At the r2SCAN level, Mg5RhCu (Cmcm, orthorhombic) shows an interband part of Im ε(ω) at a photon energy of 0.5 eV of 83, an interband part of Im ε(ω) at a photon energy of 0.75 eV of 56, an interband part of Im ε(ω) at a photon energy of 1 eV of 32, an interband part of Im ε(ω) at a photon energy of 1.25 eV of 25, an interband part of Im ε(ω) at a photon energy of 1.5 eV of 15 and an interband part of Im ε(ω) at a photon energy of 2 eV of 13. At the HSE06 level, Ba5Cd (C2/m, monoclinic) (remark: without LO-TO splitting) shows an ω_max(Γ) of 88 cm^-1.